Computed values

## LaFe8Si5 (space group I4/mcm)
r²SCAN + SOC results
MCA constant: -0.79 MJ/m³
anisotropy energy E_ani: -0.12 meV per magnetic atom
μ₀M_spin: 1.15 T

## CoMnTe (space group Cmcm)
r²SCAN + SOC results
MCA constant: 3.10 MJ/m³

## Rb5Fe3O6 (space group #122)
r²SCAN + SOC results
MCA constant: -0.52 MJ/m³
anisotropy energy E_ani: -0.30 meV per magnetic atom
μ₀M_spin: 0.13 T

## MgInCrS4 (space group #74)
r²SCAN + SOC results
MCA constant: 0.023 MJ/m³
anisotropy energy E_ani: 0.021 meV per magnetic atom

## NiRhPd (space group #107)
r²SCAN + SOC results
MCA constant: 1.58 MJ/m³
anisotropy energy E_ani: 0.20 meV per magnetic atom
magnetic anisotropy field H_K: 6.3 T
κ (magnetic hardness): 2.23
upper limit of the energy product: 79 kJ/m³
μ₀M_spin: 0.63 T

## K3In3RhO8 (space group #166)
r²SCAN + SOC results
MCA constant: -2.68 MJ/m³
anisotropy energy E_ani: -3.7 meV per magnetic atom
μ₀M_spin: 0.05 T

## Fe7Pt6 (space group #166)
r²SCAN + SOC results
MCA constant: 5.38 MJ/m³
anisotropy energy E_ani: 0.84 meV per magnetic atom
magnetic anisotropy field H_K: 9.2 T
κ (magnetic hardness): 1.77
upper limit of the energy product: 429 kJ/m³
μ₀M_spin: 1.47 T

## VFeNi2 (space group P4/mmm)
r²SCAN + SOC results
MCA constant: -0.27 MJ/m³
anisotropy energy E_ani: -0.039 meV per magnetic atom
μ₀M_spin: 0.22 T

## Li2CrO2 (space group Immm)
r²SCAN + SOC results
MCA constant: 0.83 MJ/m³
anisotropy energy E_ani: 0.26 meV per magnetic atom

## Hg3MnTe4 (space group #215)
r²SCAN + SOC results
MCA constant: 0.059 MJ/m³
anisotropy energy E_ani: 0.099 meV per magnetic atom

## α-MoCl3 (space group #12)
r²SCAN + SOC results
MCA constant: 0.18 MJ/m³
anisotropy energy E_ani: 0.11 meV per magnetic atom

## CrH2 (space group #139)
r²SCAN + SOC results
MCA constant: -1.33 MJ/m³
anisotropy energy E_ani: -0.17 meV per magnetic atom